Simulation summary

Ga2GeTe4 [I-42m, tetragonal] was studied in r2SCAN+rVV10, where its plasma frequency equals 0.63 eV, its rms Fermi velocity equals 2.45 ×10⁵ m/s, its resistivity times mean free path equals 336 ×10⁻¹⁶ Ω m², its lowest plasma frequency equals 0.62 eV, its highest plasma frequency equals 0.65 eV and its resistivity times mean free path along best axis equals 316 ×10⁻¹⁶ Ω m².

Within DFT-r2SCAN, SrAu9Sn2 [R-3m] is found to have a plasma frequency of 4.17 eV, a rms Fermi velocity of 6.86 ×10⁵ m/s, a resistivity times mean free path of 20.6 ×10⁻¹⁶ Ω m², a lowest plasma frequency of 3.98 eV, a highest plasma frequency of 4.26 eV and a resistivity times mean free path along best axis of 19.7 ×10⁻¹⁶ Ω m².